Computed values

Compound; Space group; Method; Remark; Result
monoclinic K8(BO3)2(O2); No. 12; r2SCAN+rVV10; -; net magnetisation per formula unit 0.00 μB
Ga2O3; Cmc21; r2SCAN+rVV10; -; net magnetic moment 0.00 μB per formula unit
hexagonal HoMnO3; No. 185; optB88-vdW; 4f moments left out; magnetic moment per formula unit 1.33 μB
orthorhombic SrSnNbN3; No. 54; r2SCAN; -; total spin moment 0.00 μB/formula unit
orthorhombic ScS2; No. 71; r2SCAN+rVV10; -; total magnetic moment per formula unit 0.00 μB
Fe3Co2Pd7; P-4m2; RPBE; another spin order may be lower; net magnetisation per formula unit 15.40 μB
tetragonal RbBaBi; No. 129; r2SCAN; -; magnetic moment per formula unit 0.00 μB
mohite (Cu2SnS3); -; r2SCAN; -; total spin moment 0.00 μB/formula unit
cubic ZrOSe; No. 198; r2SCAN; -; total magnetic moment 0.00 μB/formula unit
BaCd2; Fd-3m; r2SCAN; -; magnetic moment per formula unit 0.00 μB
triclinic Zr3V4Fe2; No. 2; r2SCAN; -; magnetic moment per formula unit 0.28 μB
rhombohedral Fe2SbBr; No. 166; PBEsol; another spin order may be lower; magnetic moment per formula unit 5.01 μB
orthorhombic Be4SiO3N2; No. 36; r2SCAN; -; magnetic moment 0.00 μB per formula unit
orthorhombic Sr3Ir2Sn2; No. 57; r2SCAN; -; net magnetic moment 0.00 μB per formula unit
monoclinic Ag3Se4Cl; No. 5; HSEsol; -; magnetic moment 0.00 μB/formula unit
rhombohedral Sn3Si2Te6; No. 167; HSE06; -; net magnetic moment 0.00 μB/formula unit
tetragonal FeRh3Pt12; No. 123; r2SCAN; -; net moment 10.20 μB/formula unit
cubic Sc4H7; No. 215; r2SCAN; -; magnetic moment per formula unit 0.00 μB
rhombohedral Sr4Be3Si3F2; No. 160; r2SCAN; -; net moment 0.00 μB/formula unit
MnFeSn; Pnma; r2SCAN; -; magnetic moment per formula unit 5.75 μB
orthorhombic BaMn2O3; No. 71; HSE06; -; total magnetic moment per formula unit 0.00 μB
orthorhombic Lu2AlO4Br; No. 63; PBE; -; net moment per formula unit 0.00 μB
trippkeite CuAs2O4; -; PBEsol; -; total moment μ_tot 1.00 μB per formula unit
C15 ScIr2; No. 227; r2SCAN; -; magnetic moment per formula unit 0.00 μB
monoclinic CaAl2O4; No. 11; r2SCAN; -; net magnetisation per formula unit 0.00 μB
Sr2FeSiO6; Fm-3m; r2SCAN+U; -; net magnetic moment 6.0 μB/formula unit
monoclinic Mn2NiPd8; No. 12; r2SCAN; -; net magnetic moment 1.86 μB per formula unit
trigonal LaMnSbO6; No. 149; rVV10+U; other calculations of this phase find no net moment; net magnetisation per formula unit 3.00 μB
trigonal MnZr3Se7; No. 147; r2SCAN+rVV10; -; magnetic moment 0.00 μB per formula unit
Si2B11As; Cm; r2SCAN+rVV10; -; magnetic moment per formula unit 0.00 μB
orthorhombic AuAsI; No. 63; r2SCAN+rVV10; -; magnetic moment 0.00 μB/formula unit
cubic MnCoRuSb; No. 216; r2SCAN; -; magnetic moment 5.02 μB per formula unit